BeOHF in Pna21, gap: G0W0, wavelength: 157, thickness: 500 / r2SCAN+rVV10 with independent particles and G0W0's gap, at 157 nm / n at 157 nm (for ħω < direct Eg) 1.48 / Δn at 157 nm (for hν < direct Eg) 0.036